{"formula": "V₂Mo₂O₁₁", "sg": "R3̄m, no. 166", "xc": "r2SCAN+rVV10", "conventional cell volume (hexagonal axes) [Å³]": 616.0, "number of atoms in the cell": 45}
{"formula": "Hf₃SnO₈", "sg": "P4̄3m, no. 215", "xc": "PBEsol", "conventional cell volume [Å³]": 131.8, "number of atoms in the cell": 12}
{"formula": "TiNi2Pt8", "sg": "C2/m", "xc": "r2SCAN", "conventional cell volume (Z = 2) [Å³]": 319.4}
{"formula": "Al₄NP₂Sb", "sg": "P4̄m2, no. 115", "xc": "HSE06", "conventional cell volume [Å³]": 152.0, "number of atoms in the cell": 8, "volume per atom [Å³]": 19.00}
{"formula": "Si₃C", "sg": "P3m1, no. 156", "xc": "MACE-MPA-0 (machine-learned potential)", "conventional cell volume (12 atoms) [Å³]": 176.9}
{"formula": "SrCrO₄", "sg": "P2₁/c, no. 14", "xc": "r2SCAN", "conventional cell volume [Å³]": 343.7, "number of atoms in the cell": 24}
{"formula": "Cs₃Li₂Br₅", "sg": "Imm2, no. 44", "xc": "PET-OMAD-S (machine-learned potential)", "conventional cell volume [Å³]": 649.7, "number of formula units Z": 2}
{"formula": "BaSr₄Nb₄O₁₅", "sg": "P3m1, no. 156", "xc": "HSE06", "conventional cell volume (Z = 1) [Å³]": 324.1}
{"formula": "NbMo₂", "sg": "Cmcm, no. 63", "xc": "PBEsol", "conventional cell volume (12 atoms) [Å³]": 191.9}
{"formula": "RuCuO₄", "sg": "P2₁/c, no. 14", "xc": "SevenNet-0 (machine-learned potential)", "conventional cell volume [Å³]": 126.0, "number of atoms in the cell": 12}
{"formula": "Cu4CoPtNi2", "sg": "P4mm", "xc": "PBE", "conventional cell volume [Å³]": 96.37, "number of formula units Z": 1, "volume per atom [Å³]": 12.05}
{"formula": "In2AlP2As", "sg": "P3m1", "xc": "PET-OMAD-S+D3(BJ) (machine-learned potential)", "conventional cell volume (Z = 1) [Å³]": 143.0, "volume per atom [Å³]": 23.84}
{"formula": "GeBiSb3Se7", "sg": "P3m1", "xc": "rVV10", "conventional cell volume (12 atoms) [Å³]": 333.6}
{"formula": "NdB", "sg": "Cmcm, no. 63", "xc": "r2SCAN", "conventional cell volume (8 atoms) [Å³]": 166.7}
{"formula": "WMo₃SeTe₇", "sg": "Pm, no. 6", "xc": "optB88-vdW", "conventional cell volume [Å³]": 321.7, "number of atoms in the cell": 12, "volume per atom [Å³]": 26.81}
{"formula": "rh-In₂O₃", "xc": "PET-OMAD-S+D3(BJ) (machine-learned potential)", "conventional cell volume (hexagonal axes) [Å³]": 377.2, "number of formula units Z": 6}
{"formula": "Pt₅TlP", "sg": "P4/mmm, no. 123", "xc": "r2SCAN", "conventional cell volume (Z = 1) [Å³]": 112.8}
{"formula": "K₂AgAuTe₂", "sg": "C2/m, no. 12", "xc": "LDA", "conventional cell volume [Å³]": 373.1, "number of formula units Z": 2}
{"formula": "RuNiGe", "sg": "P6₃/mmc, no. 194", "xc": "PBEsol", "conventional cell volume (6 atoms) [Å³]": 76.31}
{"formula": "AgCo₂O₄", "sg": "C2/m, no. 12", "xc": "r2SCAN+U", "conventional cell volume [Å³]": 149.5, "number of atoms in the cell": 14, "volume per atom [Å³]": 10.68}
{"formula": "CsY₂Hf₃N₆", "sg": "P3̄m1, no. 164", "xc": "r2SCAN", "conventional cell volume [Å³]": 172.3, "number of formula units Z": 1}
{"formula": "Y₃Ru₄Sb", "sg": "R3̄m, no. 166", "xc": "SevenNet-0 (machine-learned potential)", "conventional cell volume (hexagonal axes) [Å³]": 453.8, "number of formula units Z": 3, "volume per atom [Å³]": 18.91}
{"formula": "TaWAl₂N₄", "sg": "P3m1, no. 156", "xc": "PBEsol", "conventional cell volume [Å³]": 182.3, "number of atoms in the cell": 16, "volume per atom [Å³]": 11.39}
{"formula": "GaAlN2", "sg": "Pna21", "xc": "HSE06", "conventional cell volume [Å³]": 173.9, "number of formula units Z": 4}
{"formula": "ScNi₂Si₂", "sg": "I4/mmm, no. 139", "xc": "HSE06", "conventional cell volume (Z = 2) [Å³]": 137.0}
{"formula": "PtS", "sg": "P4₂/m, no. 84", "xc": "r2SCAN+rVV10", "conventional cell volume (Z = 8) [Å³]": 272.3}
{"formula": "Si(CN₂)₂", "sg": "P4̄n2, no. 118", "xc": "r2SCAN", "conventional cell volume (Z = 2) [Å³]": 246.1}
{"formula": "La3MoO6", "sg": "R-3", "xc": "PBEsol", "remark": "not the ground state", "conventional cell volume (hexagonal axes) [Å³]": 944.5, "number of atoms in the cell": 60, "volume per atom [Å³]": 15.74}
{"formula": "Zn₄SnTe₅", "sg": "R3̄m, no. 166", "xc": "r2SCAN", "conventional cell volume (hexagonal axes, 30 atoms) [Å³]": 750.6}
{"formula": "(C3NSCl3)2(Cl2)", "sg": "P-1", "xc": "r2SCAN+D4", "conventional cell volume (Z = 1) [Å³]": 363.6, "volume per atom [Å³]": 20.20}
{"formula": "WMoO₆", "sg": "P4/mmm, no. 123", "xc": "revPBE", "conventional cell volume [Å³]": 113.0, "number of formula units Z": 1}
{"formula": "CaMg₂Te₃", "sg": "Immm, no. 71", "xc": "HSE06", "conventional cell volume [Å³]": 338.7, "number of formula units Z": 2, "volume per atom [Å³]": 28.23}